Computed values

Q: What does HSE06 with spin–orbit coupling give for n-type conduction in C$_{16}$H$_{16}$I$_2$O$_{14}$Zn$_2$ [C2] (remark: The electrons are so heavy that they may hop rather than move in bands, which the calculation assumes)?
A: The peak τ-scaled power factor σS²/τ at 300 K is 1.2 ×10¹⁰ W/(m K² s), the peak τ-scaled power factor σS²/τ at 600 K is 0.75 ×10¹⁰ W/(m K² s) and the peak τ-scaled power factor σS²/τ at 900 K is 0.71 ×10¹⁰ W/(m K² s).

Q: What does r²SCAN+U give for Co$_2$In$_2$O$_7$ [I4$_1$/amd]?
A: The magnitude of the In quadrupole coupling constant is 229 MHz and the position of the highest-frequency peak in the indium NQR spectrum is 37.9 MHz.